First-principles data

Na2AgAuSe2 (space group #187) by PET-OMat-S (machine-learned potential) (remark: without LO-TO splitting) => ω_max(Γ) 162 cm-1
WTi5 (space group #155), fixed WAl5 cell by r2SCAN (remark: without LO-TO splitting) => ω_max(Γ) 351 cm-1
Cu2InGaTe4 (space group #121), +1.5% equibiaxial strain in (001), other strain components zero by PBEsol (remark: without LO-TO splitting) => ω_max(Γ) 203 cm-1
L12 Ni3Pd by EAM (force field) (remark: without LO-TO splitting) => ω_max(Γ) 280 cm-1
Ga2Al2P3As (space group #156) by HSE06 (remark: without LO-TO splitting) => ω_max(Γ) 454 cm-1
SnGeS4 (space group #82), biaxial ε_∥ = +1.5%, (100) plane by HSE06 (remark: without LO-TO splitting) => ω_max(Γ) 397 cm-1
RbCsSc2S4 (space group #187) by PET-OMAD-S (machine-learned potential) (remark: without LO-TO splitting) => ω_max(Γ) 361 cm-1
Ta2Nb2AsN3 (space group #25), biaxial ε_∥ = -1.6%, (001) plane by PBEsol (remark: without LO-TO splitting) => ω_max(Γ) 547 cm-1
Ni2Co3Pd (space group #187), biaxial ε_∥ = -1%, (11-20) plane by PBEsol (remark: without LO-TO splitting) => ω_max(Γ) 316 cm-1
La4Se5S (space group #6) by HSE06 (remark: without LO-TO splitting) => ω_max(Γ) 281 cm-1
NaCaCoH6 (space group F-43m) by SevenNet-0 (machine-learned potential) (remark: without LO-TO splitting) => ω_max(Γ) 1690 cm-1
In2Ga3P3Bi2 (space group #160) by PBEsol (remark: without LO-TO splitting) => ω_max(Γ) 341 cm-1